Calculated properties

Compound; Symmetry; Case; Method; Remark; Result
NbMoCo; Cm; at 7.5 GPa; DFT-r2SCAN; -; density of states within about 0.4 eV of the Fermi level 0.946 states/eV per atom
C14H12Cl2Te2; C2/c; -; r2SCAN+rVV10; -; "field gradient Vzz (Te) -91.5 ×10²¹ V/m²; field gradient's asymmetry (Te) 0.39; field gradient Vzz (Cl) 34.1 ×10²¹ V/m²; field gradient's asymmetry (Cl) 0.00; quadrupole coupling size (Cl) 67.3 MHz; highest NQR line (Cl) 33.7 MHz"
C2H6KO10P2V2; P-1; -; DFT-HSE06; -; calculated least direct gap 3.51 eV
(001)-oriented LaTa3O9 surface; C2/m; outermost layer La2O3, subsurface 6 O, from the bulk band edges; DFT-r2SCAN; -; surface electron affinity 1.84 eV
cesium tetrahydroborate; F-43m; -; AFQMC on cohesion (against r2SCAN); -; correction by AFQMC to the cohesive energy 0.00 eV per atom
YTiSbO6; P-31c; -; DFT-r2SCAN; without LO-TO splitting; highest zone-center phonon 724 cm-1
Zr2CP; R-3m; -; DFT-r2SCAN; -; states at the Fermi level 0.32 per eV per atom
BaAgS5; C2/c; -; r2SCAN+rVV10; -; "nearest neighbours (S–S) 2.02 Å; nearest neighbours (Ag–S) 2.38 Å; nearest neighbours (Ba–S) 3.21 Å"
L21 Fe2VGa; -; -; DFT-r2SCAN; -; "tensile strain at the peak stress 24 %; ideal tensile strength along a cube axis 14.6 GPa"
LaSnSb2; P4/nmm; -; r2SCAN+rVV10; -; "colour CIELAB (L*) 80; colour CIELAB (a*) 4; colour CIELAB (b*) -2; colour CIELAB (C*) 4"
Cu2In2Se3S; C2; Cu diffusion via vacancies, ion charge: 1, path: the easiest; r2SCAN on a learned potential's paths; -; migration barrier 1.11 eV
MgZn2Te3; Cc; -; r2SCAN+rVV10 and r2SCAN; -; "electron Frohlich coupling 0.342; electron polaron binding 9.6 meV; electron polaron mass 0.15 m_e; hole Frohlich coupling 0.681; hole polaron binding 19 meV; mean longitudinal polar phonon 28 meV"
MoPtAl2; P4/mmm; (001) biaxial strain, ε = -2%; rev-vdW-DF2; -; lowest optical phonon at the zone centre (negative if imaginary) 112.3 cm⁻¹
In4NAs2P; P3m1; -; DFT (LDA); -; formation energy -0.05 eV/atom
Rb2CuCoCl6; C2/m; -; r2SCAN+U shifted to the HSE06 gap; -; "calculated onset above band gap 0.17 eV; onset of direct absorption at 10 per μm 2.47 eV; direct absorption at 589 nm 0.00 per μm; efficiency of an ideal solar cell 0.5 μm thick by direct absorption 13.6 %"
La2Rh5B4; Fmmm; -; DFT-r2SCAN; -; "interband ε2 (3 eV) 12; interband ε2 (5 eV) 9.8"